{"compound": "AsRh4Te3", "space_group": "#25", "method": "r2SCAN", "unit cell volume [Å³]": 152.2, "number of atoms in the cell": 8}
{"compound": "Co3Ni4Al4", "space_group": "P3m1", "method": "MACE-MPA-0 (machine-learned potential)", "unit cell volume (11 atoms) [Å³]": 133.6}
{"compound": "O6PtSr2Te", "space_group": "#87", "method": "PET-OMat-S (machine-learned potential)", "unit cell volume [Å³]": 277.2, "number of formula units Z": 2}
{"compound": "ClH4Rb", "space_group": "#59", "method": "r2SCAN", "unit cell volume (Z = 2) [Å³]": 206.9}
{"compound": "demicheleite-(I) (BiIS)", "method": "CHGNet 0.3.0+D3(BJ) (machine-learned potential)", "unit cell volume (12 atoms) [Å³]": 349.4, "volume per atom [Å³]": 29.12}
{"compound": "Ca6HfO8", "space_group": "#225", "method": "r²SCAN+rVV10", "unit cell volume (Z = 4) [Å³]": 856.8, "volume per atom [Å³]": 14.28}
{"compound": "CuHfInSe3", "space_group": "#63", "method": "PBEsol", "unit cell volume (Z = 4) [Å³]": 526.6}
{"compound": "CoO6Se2Zn", "space_group": "#5", "method": "r2SCAN", "unit cell volume (40 atoms) [Å³]": 652.0, "volume per atom [Å³]": 16.30}